DFT results

Task: estimate the r2SCAN result for Ca1 O6 Pt1 Te1 (space group P312) (T/K = 600).
Answer: cubic forces at classical thermal displacements percent of harmonic 18, four phonon percent of heat carrying phonons scattering 8 and tunnelling percent of conductivity 4

Q: What does r2SCAN give for C2 Hf4 In1 Zn1 (space group P-6m2)?
A: The quadrupole coupling size (In) is 475 MHz, the highest NQR line (In) is 79.2 MHz, the field gradient Vzz (C) is 0.24 ×10²¹ V/m² and the field gradient's asymmetry (C) is 0.00.

Q: What does r2SCAN give for a (001)-oriented surface of Ag1 P2 (space group P21/c) (top layer P, then Ag, from the bulk band edges)?
A: The surface ionization energy is 4.79 eV.

Task: estimate the r2SCAN result for tetragonal PdO (space group P42/mmc) (at 300 K).
Answer: cubic forces at classical thermal displacements percent of harmonic 14, four phonon percent of heat carrying phonons scattering 9 and tunnelling percent of conductivity 0.00